Pd6NiGa [P4/mmm] was studied in r²SCAN, where its formation energy from the elements equals -0.20 eV per atom.
Within r²SCAN, NaGaPH [P3m1] is found to have a formation energy from the elements of -0.45 eV per atom.